Calculated properties

Task: estimate the PBEsol + spin-orbit coupling result for PtSbSe (#198).
Answer: electrical resistivity at 300 K 48 uOhm cm

Task: estimate the HSE06 result for Cs2RbAsCl6 (Fm-3m).
Answer: calculated band gap 4.3 eV